First-principles data

Cs2RhCl5 [P4/mmm] by WC => total spin moment 0.18 μB per formula unit
monoclinic FeCo2Se4 [C2/m] by SCAN (remark: other calculations of this phase find no net moment) => total spin moment 3.49 μB per formula unit
monoclinic Ca2IrTaO6 [P21/c] by GGA-PBEsol => total spin moment 0.00 μB per formula unit
CuMoO4 [Cmcm] by r2SCAN+rVV10 (remark: other calculations of this phase find no net moment) => total spin moment 1.00 μB per formula unit
Fe4Pt3Mn [Pmmm] by rMGGAC (remark: another spin order may be lower) => total spin moment 17.25 μB per formula unit
orthorhombic CuAl3O6 [Pna21] by r²SCAN => total spin moment 0.00 μB per formula unit
Mn2CuCoSe4 [P-42m] by mBEEF (remark: another spin order may be lower) => total spin moment 9.70 μB per formula unit